First-principles data

We ran DFT (PBEsol) on Ga₃Pt₂ in P6₃/mmc and found that its magnetic moment per formula unit is 0.00 μB.
When Ca₂RuSi in P4/nmm is calculated with r2SCAN+rVV10, the total magnetic moment per formula unit is 0.00 μB.
We ran r2SCAN+rVV10 on Br₃CsSi in P2₁/m and found that its total magnetic moment is 0.00 μB/formula unit.
We ran DFT (PBE) on MoAlB MAB phase in Cmcm and found that its net moment is 0.00 μB/formula unit.
When EuTiW17S35 in P3m1 is calculated with r2SCAN+rVV10 (remark: the magnetic order is undecided), the magnetic moment per formula unit is 7.10 μB.
We ran DFT (r2SCAN) on KCu2VSe4 in Ama2 and found that its net magnetic moment is 0.00 μB/formula unit.
We ran optB86b-vdW on Pt₂Tc in P3̄m1 and found that its net magnetic moment is 0.00 μB per formula unit.
We ran DFT-LDA on GaTc₂Ti in Fm3̄m and found that its total magnetic moment is 0.00 μB/formula unit.
When NaMo3O8 in Amm2 is calculated with DFT (r2SCAN), the total spin moment per formula unit is 0.00 μB.
We ran r2SCAN+U on Am₂GaMnO₆ in P2₁/c and found that its magnetic moment per formula unit is 8.0 μB.
When KBiTi2O6 in P1 is calculated with DFT (r2SCAN), the total magnetic moment is 0.00 μB per formula unit.
When Ag₃Bi₂Ce in P3̄m1 is calculated with DFT-LDA (remark: another spin order may be lower), the total magnetic moment per formula unit is 0.94 μB.